NaCl-type barium sulfide, electrons in the conduction band by r2SCAN + SOC => thermopower S with 1e+18 carriers/cm³ at 300 K -503 μV K⁻¹, thermopower S with 1e+19 carriers/cm³ at 300 K -307 μV K⁻¹, thermopower S with 1e+20 carriers/cm³ at 300 K -130 μV K⁻¹, thermopower S with 1e+21 carriers/cm³ at 300 K -33 μV K⁻¹
LaAlH₆ (R3̄m), p-type transport by r2SCAN + SOC => thermopower S with 1e+18 carriers/cm³ at 300 K 608 μV K⁻¹, thermopower S with 1e+19 carriers/cm³ at 300 K 411 μV K⁻¹, thermopower S with 1e+20 carriers/cm³ at 300 K 219 μV K⁻¹, thermopower S with 1e+21 carriers/cm³ at 300 K 70 μV K⁻¹
BaSr₂S₃ (P3̄m1), p-type transport by HSE06 + SOC => thermopower S with 1e+18 carriers/cm³ at 300 K 542 μV K⁻¹, thermopower S with 1e+19 carriers/cm³ at 300 K 347 μV K⁻¹, thermopower S with 1e+20 carriers/cm³ at 300 K 171 μV K⁻¹, thermopower S with 1e+21 carriers/cm³ at 300 K 65 μV K⁻¹
orthorhombic perovskite potassium cadmium fluoride, p-type transport by r2SCAN + SOC => thermopower S with 1e+18 carriers/cm³ at 300 K 717 μV K⁻¹, thermopower S with 1e+19 carriers/cm³ at 300 K 518 μV K⁻¹, thermopower S with 1e+20 carriers/cm³ at 300 K 320 μV K⁻¹, thermopower S with 1e+21 carriers/cm³ at 300 K 126 μV K⁻¹
ordered AlSb₀.₁₂₅As₀.₈₇₅ (F4̄3m), electrons in the conduction band by r2SCAN + SOC => thermopower S with 1e+18 carriers/cm³ at 300 K -327 μV K⁻¹, thermopower S with 1e+19 carriers/cm³ at 300 K -148 μV K⁻¹, thermopower S with 1e+20 carriers/cm³ at 300 K -49 μV K⁻¹
LaAuSb (P6₃/mmc), electrons in the conduction band by r2SCAN + SOC (remark: The undoped crystal's own electrons and holes change the coefficient by 10 μV/K or more up to 10²⁰ per cm³ at 300 K, up to 10²⁰ at 600 K and up to 10²⁰ at 900 K, and the second set's often at heavier doping and lower temperature too. Those values, of which some even have their sign reversed, hang on the overlap, and on giving electrons and holes the same relaxation time. r2SCAN can close a real gap) => thermopower S with 1e+21 carriers/cm³ at 300 K -33 μV K⁻¹
silicon phosphide (R3̄m), electrons in the conduction band by r2SCAN + SOC (remark: The undoped crystal's own electrons and holes change the coefficient by 10 μV/K or more up to 10¹⁸ per cm³ at 600 K and up to 10¹⁹ at 900 K, and the second set's often at heavier doping and lower temperature too. Those values hang on the gap, and on giving electrons and holes the same relaxation time. r2SCAN usually makes a gap too narrow. HSE06 gives these bands a gap of 1.09 eV) => thermopower S with 1e+18 carriers/cm³ at 300 K -554 μV K⁻¹, thermopower S with 1e+19 carriers/cm³ at 300 K -357 μV K⁻¹, thermopower S with 1e+20 carriers/cm³ at 300 K -178 μV K⁻¹, thermopower S with 1e+21 carriers/cm³ at 300 K -67 μV K⁻¹
rhombohedral neodymium oxyfluoride (R3̄m), electrons in the conduction band by HSE06 hybrid DFT => thermopower S with 1e+18 carriers/cm³ at 300 K -646 μV K⁻¹, thermopower S with 1e+19 carriers/cm³ at 300 K -448 μV K⁻¹, thermopower S with 1e+20 carriers/cm³ at 300 K -250 μV K⁻¹, thermopower S with 1e+21 carriers/cm³ at 300 K -67 μV K⁻¹
Te₂SeO₇ (Pmn2₁), p-type transport by r2SCAN + SOC => thermopower S with 1e+18 carriers/cm³ at 300 K 578 μV K⁻¹, thermopower S with 1e+19 carriers/cm³ at 300 K 380 μV K⁻¹, thermopower S with 1e+20 carriers/cm³ at 300 K 192 μV K⁻¹, thermopower S with 1e+21 carriers/cm³ at 300 K 53 μV K⁻¹
Sc₂P₃N₇ (P4̄2₁m), electrons in the conduction band by HSE06 + SOC => thermopower S with 1e+18 carriers/cm³ at 300 K -492 μV K⁻¹, thermopower S with 1e+19 carriers/cm³ at 300 K -296 μV K⁻¹, thermopower S with 1e+20 carriers/cm³ at 300 K -123 μV K⁻¹, thermopower S with 1e+21 carriers/cm³ at 300 K -29 μV K⁻¹
strontium carbide-II, electrons in the conduction band by HSE06 + SOC => thermopower S with 1e+18 carriers/cm³ at 300 K -425 μV K⁻¹, thermopower S with 1e+19 carriers/cm³ at 300 K -232 μV K⁻¹, thermopower S with 1e+20 carriers/cm³ at 300 K -79 μV K⁻¹
ZnC₄N₂H₄I₂ (P2₁/m), electrons in the conduction band by r2SCAN + SOC => thermopower S with 1e+18 carriers/cm³ at 300 K -677 μV K⁻¹, thermopower S with 1e+19 carriers/cm³ at 300 K -479 μV K⁻¹, thermopower S with 1e+20 carriers/cm³ at 300 K -284 μV K⁻¹, thermopower S with 1e+21 carriers/cm³ at 300 K -102 μV K⁻¹
fluoborite (Mg₃(BO₃)F₃), p-type transport by r2SCAN + SOC (remark: The holes are so heavy that they may hop rather than move in bands, which the calculation assumes) => thermopower S with 1e+18 carriers/cm³ at 300 K 875 μV K⁻¹, thermopower S with 1e+19 carriers/cm³ at 300 K 677 μV K⁻¹, thermopower S with 1e+20 carriers/cm³ at 300 K 479 μV K⁻¹, thermopower S with 1e+21 carriers/cm³ at 300 K 278 μV K⁻¹
K3AuSe2 (R-3c), holes by r2SCAN + SOC (remark: The holes are so heavy that they may hop rather than move in bands, which the calculation assumes) => thermopower S with 1e+18 carriers/cm³ at 300 K 727 μV K⁻¹, thermopower S with 1e+19 carriers/cm³ at 300 K 529 μV K⁻¹, thermopower S with 1e+20 carriers/cm³ at 300 K 330 μV K⁻¹, thermopower S with 1e+21 carriers/cm³ at 300 K 131 μV K⁻¹
Cd3ZnO4 (P-43m), electrons by r2SCAN + SOC (remark: The undoped crystal's own electrons and holes change the coefficient by 10 μV/K or more up to 10¹⁸ per cm³ at 600 K and up to 10¹⁹ at 900 K, and the second set's often at heavier doping and lower temperature too. Those values hang on the gap, and on giving electrons and holes the same relaxation time. r2SCAN usually makes a gap too narrow. HSE06 gives these bands a gap of 1.21 eV) => thermopower S with 1e+18 carriers/cm³ at 300 K -156 μV K⁻¹, thermopower S with 1e+19 carriers/cm³ at 300 K -60 μV K⁻¹
BaLaAuTe₃ (Cmcm), p-type transport by HSE06 + SOC => thermopower S with 1e+18 carriers/cm³ at 300 K 373 μV K⁻¹, thermopower S with 1e+19 carriers/cm³ at 300 K 192 μV K⁻¹, thermopower S with 1e+20 carriers/cm³ at 300 K 85 μV K⁻¹, thermopower S with 1e+21 carriers/cm³ at 300 K 23 μV K⁻¹
cesium magnesium hexacyanoferrate(II) (Fm3̄m), electrons in the conduction band by r2SCAN + SOC => thermopower S with 1e+18 carriers/cm³ at 300 K -717 μV K⁻¹, thermopower S with 1e+19 carriers/cm³ at 300 K -520 μV K⁻¹, thermopower S with 1e+20 carriers/cm³ at 300 K -328 μV K⁻¹, thermopower S with 1e+21 carriers/cm³ at 300 K -164 μV K⁻¹
hafnium oxide (P4₂/nmc), p-type transport by r2SCAN + SOC => thermopower S with 1e+18 carriers/cm³ at 300 K 787 μV K⁻¹, thermopower S with 1e+19 carriers/cm³ at 300 K 589 μV K⁻¹, thermopower S with 1e+20 carriers/cm³ at 300 K 392 μV K⁻¹, thermopower S with 1e+21 carriers/cm³ at 300 K 206 μV K⁻¹
HgZn2Te3 (Cc), holes by r2SCAN + SOC (remark: The undoped crystal's own electrons and holes change the coefficient by 10 μV/K or more up to 10¹⁸ per cm³ at 900 K, and the second set's often at heavier doping and lower temperature too. Those values hang on the gap, and on giving electrons and holes the same relaxation time. r2SCAN usually makes a gap too narrow. HSE06 gives these bands a gap of 1.14 eV) => thermopower S with 1e+18 carriers/cm³ at 300 K 446 μV K⁻¹, thermopower S with 1e+19 carriers/cm³ at 300 K 254 μV K⁻¹, thermopower S with 1e+20 carriers/cm³ at 300 K 95 μV K⁻¹, thermopower S with 1e+21 carriers/cm³ at 300 K 28 μV K⁻¹
Sr₄Bi₆O₁₉ (I23), p-type transport by HSE06 + SOC (remark: The holes are so heavy that they may hop rather than move in bands, which the calculation assumes) => thermopower S with 1e+18 carriers/cm³ at 300 K 814 μV K⁻¹, thermopower S with 1e+19 carriers/cm³ at 300 K 615 μV K⁻¹, thermopower S with 1e+20 carriers/cm³ at 300 K 416 μV K⁻¹, thermopower S with 1e+21 carriers/cm³ at 300 K 212 μV K⁻¹
magnesium orthovanadate (Cmce), electrons in the conduction band by r2SCAN + SOC (remark: The electrons are so heavy that they may hop rather than move in bands, which the calculation assumes) => thermopower S with 1e+18 carriers/cm³ at 300 K -749 μV K⁻¹, thermopower S with 1e+19 carriers/cm³ at 300 K -550 μV K⁻¹, thermopower S with 1e+20 carriers/cm³ at 300 K -353 μV K⁻¹, thermopower S with 1e+21 carriers/cm³ at 300 K -164 μV K⁻¹
Sr5CaTe6 (C2/m), electrons by HSE06 + SOC => thermopower S with 1e+18 carriers/cm³ at 300 K -478 μV K⁻¹, thermopower S with 1e+19 carriers/cm³ at 300 K -283 μV K⁻¹, thermopower S with 1e+20 carriers/cm³ at 300 K -113 μV K⁻¹, thermopower S with 1e+21 carriers/cm³ at 300 K -24 μV K⁻¹
Y₃CuSiS₇ (P6₃), electrons in the conduction band by HSE06 + SOC => thermopower S with 1e+18 carriers/cm³ at 300 K -519 μV K⁻¹, thermopower S with 1e+19 carriers/cm³ at 300 K -322 μV K⁻¹, thermopower S with 1e+20 carriers/cm³ at 300 K -143 μV K⁻¹
triclinic silver dimolybdate, p-type transport by HSE06 + SOC => thermopower S with 1e+18 carriers/cm³ at 300 K 657 μV K⁻¹, thermopower S with 1e+19 carriers/cm³ at 300 K 459 μV K⁻¹, thermopower S with 1e+20 carriers/cm³ at 300 K 266 μV K⁻¹, thermopower S with 1e+21 carriers/cm³ at 300 K 103 μV K⁻¹
Sr₂ZnHfS₅ (Cmc2₁), electrons in the conduction band by HSE06 + SOC => thermopower S with 1e+18 carriers/cm³ at 300 K -474 μV K⁻¹, thermopower S with 1e+19 carriers/cm³ at 300 K -280 μV K⁻¹, thermopower S with 1e+20 carriers/cm³ at 300 K -113 μV K⁻¹, thermopower S with 1e+21 carriers/cm³ at 300 K -18 μV K⁻¹
ThGeS (I4/mmm), electrons in the conduction band by HSE06 + SOC => thermopower S with 1e+18 carriers/cm³ at 300 K 34 μV K⁻¹, thermopower S with 1e+19 carriers/cm³ at 300 K 34 μV K⁻¹, thermopower S with 1e+20 carriers/cm³ at 300 K 38 μV K⁻¹, thermopower S with 1e+21 carriers/cm³ at 300 K 56 μV K⁻¹
Gd2S3-type scandium oxide (Pnma), electrons in the conduction band by HSE06 + SOC => thermopower S with 1e+18 carriers/cm³ at 300 K -462 μV K⁻¹, thermopower S with 1e+19 carriers/cm³ at 300 K -267 μV K⁻¹, thermopower S with 1e+20 carriers/cm³ at 300 K -102 μV K⁻¹
CuHg₂GaSe₄ (I4̄2m), p-type transport by r2SCAN + SOC (remark: The undoped crystal's own electrons and holes change the coefficient by 10 μV/K or more up to 10¹⁹ per cm³ at 300 K, up to 10²⁰ at 600 K and up to 10²⁰ at 900 K, and the second set's often at heavier doping and lower temperature too. Those values, of which some even have their sign reversed, hang on the gap, and on giving electrons and holes the same relaxation time. r2SCAN can close a real gap) => thermopower S with 1e+18 carriers/cm³ at 300 K -59 μV K⁻¹, thermopower S with 1e+19 carriers/cm³ at 300 K 118 μV K⁻¹, thermopower S with 1e+20 carriers/cm³ at 300 K 156 μV K⁻¹, thermopower S with 1e+21 carriers/cm³ at 300 K 73 μV K⁻¹
K3ScSi2O7 (P63/mmc), electrons by HSE06 + SOC => thermopower S with 1e+18 carriers/cm³ at 300 K -428 μV K⁻¹, thermopower S with 1e+19 carriers/cm³ at 300 K -235 μV K⁻¹, thermopower S with 1e+20 carriers/cm³ at 300 K -86 μV K⁻¹
Ca₅Ge₂N₆ (C2/c), p-type transport by r2SCAN + SOC => thermopower S with 1e+18 carriers/cm³ at 300 K 617 μV K⁻¹, thermopower S with 1e+19 carriers/cm³ at 300 K 419 μV K⁻¹, thermopower S with 1e+20 carriers/cm³ at 300 K 225 μV K⁻¹, thermopower S with 1e+21 carriers/cm³ at 300 K 66 μV K⁻¹
BaTiGeO₅ (C2/c), electrons in the conduction band by r2SCAN + SOC => thermopower S with 1e+18 carriers/cm³ at 300 K -591 μV K⁻¹, thermopower S with 1e+19 carriers/cm³ at 300 K -395 μV K⁻¹, thermopower S with 1e+20 carriers/cm³ at 300 K -219 μV K⁻¹, thermopower S with 1e+21 carriers/cm³ at 300 K -88 μV K⁻¹
HgZnTe2 (Pmn21), holes by r2SCAN + SOC (remark: The undoped crystal's own electrons and holes change the coefficient by 10 μV/K or more up to 10¹⁸ per cm³ at 600 K and up to 10¹⁹ at 900 K, and the second set's often at heavier doping and lower temperature too. Those values, of which some even have their sign reversed, hang on the gap, and on giving electrons and holes the same relaxation time. r2SCAN usually makes a gap too narrow. HSE06 gives these bands a gap of 0.72 eV) => thermopower S with 1e+18 carriers/cm³ at 300 K 344 μV K⁻¹, thermopower S with 1e+19 carriers/cm³ at 300 K 175 μV K⁻¹, thermopower S with 1e+20 carriers/cm³ at 300 K 75 μV K⁻¹, thermopower S with 1e+21 carriers/cm³ at 300 K 27 μV K⁻¹